Calculated properties

r2SCAN+rVV10 run on rhombohedral antimony triiodide (SbI3) (R-3) finished: S_vib at 50 K = 55.6 J/(mol K), S_vib at 100 K = 110.4 J/(mol K), S_vib at 200 K = 174.8 J/(mol K), S_vib at 298 K = 214.0 J/(mol K), S_vib at 600 K = 283.2 J/(mol K), S_vib at 1000 K = 334.0 J/(mol K); vs experiment: standard entropy = 216 J/(mol K) (298 K)
DFT-r2SCAN run on EuRu2As2 (I4/mmm) finished: S_vib at 50 K = 22.0 J/(mol K), S_vib at 100 K = 62.5 J/(mol K), S_vib at 200 K = 129.0 J/(mol K), S_vib at 298 K = 174.5 J/(mol K), S_vib at 600 K = 258.5 J/(mol K), S_vib at 1000 K = 321.5 J/(mol K)
DFT-r2SCAN run on Cu2Mg7O9 (P-1) finished: S_vib at 50 K = 5 J/(mol K), S_vib at 100 K = 40 J/(mol K), S_vib at 200 K = 160 J/(mol K), S_vib at 298 K = 281 J/(mol K), S_vib at 600 K = 551 J/(mol K), S_vib at 1000 K = 770 J/(mol K)
DFT-r2SCAN run on FeB-type zirconium monosilicide (ZrSi) finished: S_vib at 50 K = 1.8 J/(mol K), S_vib at 100 K = 10.4 J/(mol K), S_vib at 200 K = 31.0 J/(mol K), S_vib at 298 K = 47.2 J/(mol K), S_vib at 600 K = 79.6 J/(mol K), S_vib at 1000 K = 104.6 J/(mol K)
DFT-r2SCAN run on T′-neodymium cuprate (Nd2CuO4) finished: S_vib at 50 K = 11.2 J/(mol K), S_vib at 100 K = 42.0 J/(mol K), S_vib at 200 K = 107.1 J/(mol K), S_vib at 298 K = 161.0 J/(mol K), S_vib at 600 K = 270.9 J/(mol K), S_vib at 1000 K = 357.7 J/(mol K)
DFT-r2SCAN run on AgCuPS4 (I-4) finished: S_vib at 50 K = 35.0 J/(mol K), S_vib at 100 K = 84.0 J/(mol K), S_vib at 200 K = 163.8 J/(mol K), S_vib at 298 K = 221.9 J/(mol K), S_vib at 600 K = 335.3 J/(mol K), S_vib at 1000 K = 422.8 J/(mol K)
DFT-r2SCAN run on TlCoUS3 (Cmcm) finished: S_vib at 50 K = 46.8 J/(mol K), S_vib at 100 K = 97.8 J/(mol K), S_vib at 200 K = 177.6 J/(mol K), S_vib at 298 K = 231.6 J/(mol K), S_vib at 600 K = 332.4 J/(mol K), S_vib at 1000 K = 408.0 J/(mol K)
DFT-r2SCAN run on MnCrVSe4 (Cm) finished: S_vib at 50 K = 22.4 J/(mol K), S_vib at 100 K = 80.5 J/(mol K), S_vib at 200 K = 175.7 J/(mol K), S_vib at 298 K = 240.1 J/(mol K), S_vib at 600 K = 358.4 J/(mol K), S_vib at 1000 K = 447.3 J/(mol K)
r2SCAN+rVV10 run on Y4AgBiS8 (R3m) finished: S_vib at 50 K = 63 J/(mol K), S_vib at 100 K = 168 J/(mol K), S_vib at 200 K = 346 J/(mol K), S_vib at 298 K = 469 J/(mol K), S_vib at 600 K = 704 J/(mol K), S_vib at 1000 K = 881 J/(mol K)
DFT-r2SCAN run on Tl2PbCu(NO2)6 (Fmmm) finished: S_vib at 50 K = 114 J/(mol K), S_vib at 100 K = 262 J/(mol K), S_vib at 200 K = 480 J/(mol K), S_vib at 298 K = 629 J/(mol K), S_vib at 600 K = 935 J/(mol K), S_vib at 1000 K = 1188 J/(mol K)
DFT-r2SCAN run on CaRuF6 (P312) finished: S_vib at 50 K = 24.0 J/(mol K), S_vib at 100 K = 66.4 J/(mol K), S_vib at 200 K = 145.6 J/(mol K), S_vib at 298 K = 208.0 J/(mol K), S_vib at 600 K = 333.6 J/(mol K), S_vib at 1000 K = 432.0 J/(mol K)
r2SCAN+rVV10 run on In2Se3 (I41md) finished: S_vib at 50 K = 46.0 J/(mol K), S_vib at 100 K = 95.5 J/(mol K), S_vib at 200 K = 167.5 J/(mol K), S_vib at 298 K = 214.0 J/(mol K), S_vib at 600 K = 299.0 J/(mol K), S_vib at 1000 K = 362.5 J/(mol K); vs experiment: In2Se3 (hexagonal): standard entropy = 201.3 J/(mol K) (298 K)
DFT-r2SCAN run on CuInMo2O8 (C2/c) finished: S_vib at 50 K = 16 J/(mol K), S_vib at 100 K = 60 J/(mol K), S_vib at 200 K = 155 J/(mol K), S_vib at 298 K = 236 J/(mol K), S_vib at 600 K = 415 J/(mol K), S_vib at 1000 K = 559 J/(mol K)
r2SCAN+U run on MnV2O6 (manganese metavanadate) (C2/c) finished: S_vib at 50 K = 15.3 J/(mol K), S_vib at 100 K = 50.4 J/(mol K), S_vib at 200 K = 124.2 J/(mol K), S_vib at 298 K = 183.6 J/(mol K), S_vib at 600 K = 314.1 J/(mol K), S_vib at 1000 K = 421.2 J/(mol K); vs experiment: MnV2O6 (C2/m): standard entropy = 198.7 J/(mol K) (298 K)
r2SCAN+U+rVV10 run on Cs2NaVCl6 (Fm-3m) finished: S_vib at 50 K = 62 J/(mol K), S_vib at 100 K = 158 J/(mol K), S_vib at 200 K = 298 J/(mol K), S_vib at 298 K = 390 J/(mol K), S_vib at 600 K = 560 J/(mol K), S_vib at 1000 K = 686 J/(mol K)
r2SCAN+rVV10 run on Ca5Te4Se (Immm) finished: S_vib at 50 K = 51 J/(mol K), S_vib at 100 K = 150 J/(mol K), S_vib at 200 K = 297 J/(mol K), S_vib at 298 K = 391 J/(mol K), S_vib at 600 K = 562 J/(mol K), S_vib at 1000 K = 688 J/(mol K)
r2SCAN+rVV10 run on MgHg2S3 (Cmc21) finished: S_vib at 50 K = 53.4 J/(mol K), S_vib at 100 K = 100.8 J/(mol K), S_vib at 200 K = 175.8 J/(mol K), S_vib at 298 K = 228.0 J/(mol K), S_vib at 600 K = 328.2 J/(mol K), S_vib at 1000 K = 403.2 J/(mol K)
r2SCAN+rVV10 run on POF (P21) finished: S_vib at 50 K = 10.5 J/(mol K), S_vib at 100 K = 24.6 J/(mol K), S_vib at 200 K = 48.0 J/(mol K), S_vib at 298 K = 66.6 J/(mol K), S_vib at 600 K = 109.2 J/(mol K), S_vib at 1000 K = 144.6 J/(mol K)
DFT-r2SCAN run on AgZrSi2O7 (C2) finished: S_vib at 50 K = 19 J/(mol K), S_vib at 100 K = 56 J/(mol K), S_vib at 200 K = 135 J/(mol K), S_vib at 298 K = 202 J/(mol K), S_vib at 600 K = 355 J/(mol K), S_vib at 1000 K = 485 J/(mol K)
DFT-r2SCAN run on MoTeO6 (R-3) finished: S_vib at 50 K = 5.6 J/(mol K), S_vib at 100 K = 26.4 J/(mol K), S_vib at 200 K = 82.4 J/(mol K), S_vib at 298 K = 133.6 J/(mol K), S_vib at 600 K = 249.6 J/(mol K), S_vib at 1000 K = 345.6 J/(mol K)
DFT-r2SCAN run on BiIn2RuO8 (Cmmm) finished: S_vib at 50 K = 18 J/(mol K), S_vib at 100 K = 64 J/(mol K), S_vib at 200 K = 162 J/(mol K), S_vib at 298 K = 246 J/(mol K), S_vib at 600 K = 427 J/(mol K), S_vib at 1000 K = 574 J/(mol K)
DFT-r2SCAN run on B2 PdCu (Pm-3m) finished: S_vib at 50 K = 7.4 J/(mol K), S_vib at 100 K = 24.4 J/(mol K), S_vib at 200 K = 52.0 J/(mol K), S_vib at 298 K = 70.4 J/(mol K), S_vib at 600 K = 104.4 J/(mol K), S_vib at 1000 K = 129.6 J/(mol K)
r2SCAN+rVV10 run on KZnAs (P63/mmc) finished: S_vib at 50 K = 15.0 J/(mol K), S_vib at 100 K = 44.1 J/(mol K), S_vib at 200 K = 87.0 J/(mol K), S_vib at 298 K = 115.2 J/(mol K), S_vib at 600 K = 166.2 J/(mol K), S_vib at 1000 K = 204.3 J/(mol K)
DFT-r2SCAN run on ordered MgSe0.75S0.25 (Pm-3m) finished: S_vib at 50 K = 4.6 J/(mol K), S_vib at 100 K = 18.8 J/(mol K), S_vib at 200 K = 44.8 J/(mol K), S_vib at 298 K = 62.8 J/(mol K), S_vib at 600 K = 96.4 J/(mol K), S_vib at 1000 K = 121.6 J/(mol K)
DFT-r2SCAN run on ScCuSi (P-62m) finished: S_vib at 50 K = 4.2 J/(mol K), S_vib at 100 K = 20.1 J/(mol K), S_vib at 200 K = 54.0 J/(mol K), S_vib at 298 K = 79.5 J/(mol K), S_vib at 600 K = 129.0 J/(mol K), S_vib at 1000 K = 166.5 J/(mol K)
r2SCAN+rVV10 run on Ba2CuO2Br (R-3m) finished: S_vib at 50 K = 35.4 J/(mol K), S_vib at 100 K = 88.2 J/(mol K), S_vib at 200 K = 163.2 J/(mol K), S_vib at 298 K = 214.8 J/(mol K), S_vib at 600 K = 313.2 J/(mol K), S_vib at 1000 K = 387.6 J/(mol K)
r2SCAN+rVV10 run on KAlTe2 (I4/mcm) finished: S_vib at 50 K = 27.6 J/(mol K), S_vib at 100 K = 68.0 J/(mol K), S_vib at 200 K = 124.4 J/(mol K), S_vib at 298 K = 161.2 J/(mol K), S_vib at 600 K = 228.8 J/(mol K), S_vib at 1000 K = 279.6 J/(mol K)
DFT-r2SCAN run on SrMg2Ga2N4 (Cm) finished: S_vib at 50 K = 9.0 J/(mol K), S_vib at 100 K = 38.7 J/(mol K), S_vib at 200 K = 108.0 J/(mol K), S_vib at 298 K = 169.2 J/(mol K), S_vib at 600 K = 303.3 J/(mol K), S_vib at 1000 K = 413.1 J/(mol K)
r2SCAN+rVV10 run on BaAu2SnS4 (I222) finished: S_vib at 50 K = 65.6 J/(mol K), S_vib at 100 K = 138.4 J/(mol K), S_vib at 200 K = 242.4 J/(mol K), S_vib at 298 K = 313.6 J/(mol K), S_vib at 600 K = 448.0 J/(mol K), S_vib at 1000 K = 548.0 J/(mol K)
DFT-r2SCAN run on Zn3MnSe4 (I-42m) finished: S_vib at 50 K = 38.4 J/(mol K), S_vib at 100 K = 108.0 J/(mol K), S_vib at 200 K = 217.6 J/(mol K), S_vib at 298 K = 292.0 J/(mol K), S_vib at 600 K = 427.2 J/(mol K), S_vib at 1000 K = 528.0 J/(mol K)
DFT-r2SCAN run on GdAlO3 (gadolinium aluminate) (R-3c) finished: S_vib at 50 K = 6.5 J/(mol K), S_vib at 100 K = 23.0 J/(mol K), S_vib at 200 K = 58.0 J/(mol K), S_vib at 298 K = 90.5 J/(mol K), S_vib at 600 K = 163.5 J/(mol K), S_vib at 1000 K = 224.0 J/(mol K)
DFT-r2SCAN run on CuPtTeO6 (C2/c) finished: S_vib at 50 K = 10.8 J/(mol K), S_vib at 100 K = 38.7 J/(mol K), S_vib at 200 K = 102.6 J/(mol K), S_vib at 298 K = 160.2 J/(mol K), S_vib at 600 K = 290.7 J/(mol K), S_vib at 1000 K = 399.6 J/(mol K)